According to r²SCAN, CuLa₄NiO₈ [C2/m] has a Neel temperature of 268 K, a mean-field ordering temperature of 559 K, a Curie–Weiss temperature of -343 K, an energy width of the spin-wave spectrum of 506 meV, a spin-wave velocity along the fastest direction of 89 km s⁻¹ and a velocity of the slowest spin waves of 0.50 km s⁻¹.
At the r²SCAN level, HfNa₂O₈P₂ [P3̄] shows an E_above_hull of 12 meV atom⁻¹, a cohesive energy Ec of 5.70 eV atom⁻¹, a volumetric mass density of 3.82 g/cm3 and an energy of formation including the spin-orbit interaction of -2.780 eV atom⁻¹.